Computed values

Calculations on cesium cobalt fluoride (CsCo₂F₆) (space group I4₁/amd, tetragonal) with r2SCAN meta-GGA yield a slowest magnon speed of 5.5 km/s.

Calculations on lithium chromium osmium oxide (Li₄CrOsO₆) (space group C2, monoclinic) with r2SCAN meta-GGA yield a slowest magnon speed of 5.0 km/s.